Formula	Space group	Case	Method	Remark	Mean lattice thermal conductivity in r2SCAN+U at 300 K [W/(m K)]	Lattice thermal conductivity in its worst direction at 300 K by the Boltzmann equation in r2SCAN+U [W/(m K)]	Ratio of the best direction's lattice thermal conductivity to the worst's at 300 K by the Boltzmann equation in r2SCAN+U
CuHgMn<sub>2</sub>O<sub>6</sub>	C2/m, monoclinic	temperature: 300	Boltzmann equation in r²SCAN+U	without scattering by spins	20.9	15.70	1.57